First-principles data

Crystal & Symmetry & Functional & Lowest zone-center optical phonon frequency (negative if imaginary) [1/cm] & Average linear CTE at room temperature [ppm/°C] & Thermodynamic Grüneisen parameter γ$_{th}$ at room temperature & Isobaric heat capacity at room temperature [J/(mol K)] & Third-law entropy at 298.15 K [J/(mol K)] & experiment \\
\hline
titanium aluminide (TiAl) & Pnma & r2SCAN & 156.6 & 8.727 & 1.398 & 45.06 & 45.96 & TiAl (δ): standard entropy 52.3 J/(mol K) (298 K); TiAl (P4/mmm): linear thermal expansion coefficient 11.43 10⁻⁶/K (293 to 1343 K), heat capacity 49.24 J/(mol K) (298 K) \\
scheelite-type bismuth(III) arsenate (BiAsO4) & - & PBEsol & 81.41 & 9.055 & 1.491 & 116.64 & 132.24 & BiAsO4 (phase not stated): heat capacity 121.12 J/(mol K) (298.15 K), standard entropy 168.07 J/(mol K) (298.15 K) \\